Computed values

Within r²SCAN, Pb3AgAu [#5] is found to have a cell volume V (20 atoms) of 525.2 Å³.

Within r2SCAN+rVV10, Mg2Sn2GeO8 [C2/m] is found to have a cell volume V (Z = 2) of 299.7 Å³.

V4N2AsSb [P-6m2] was studied in LAK, where its cell volume V equals 102.6 Å³ and its number of formula units Z equals 1.

Within SCAN, Al5WTi2 [#47] is found to have a cell volume V of 123.3 Å³, a number of atoms in the cell of 8 and a volume per atom of 15.42 Å³.